r2SCAN meta-GGA gives Hf2BBi in R-3m a calculated band gap of 0.00 eV.
r2SCAN+rVV10 gives B2S2O9 in C2, #5 an elastic constant (C44) of 36.8 GPa, an elastic constant (C55) of 37.7 GPa, an elastic constant (C66) of 67.5 GPa, an elastic constant (C15) of 7.7 GPa, an elastic constant (C25) of -27.7 GPa and an elastic constant (C35) of -1.6 GPa.
HSE06+SOC gives electrons in the conduction band of Na3BeAlSi2O8 in P2_12_12, #18 a highest power factor over relaxation time (300 K) of 2.9 ×10¹⁰ W/(m K² s), a highest power factor over relaxation time (600 K) of 8.2 ×10¹⁰ W/(m K² s) and a highest power factor over relaxation time (900 K) of 15 ×10¹⁰ W/(m K² s).
DFT (PBEsol) predicts that a neutral V_Y center (next to 5 Se and 1 Si) in Y5SiSe4 in I4/m, #87 (30-atom cell, μi = μi(pure element)) has a defect formation energy of 2.12 eV.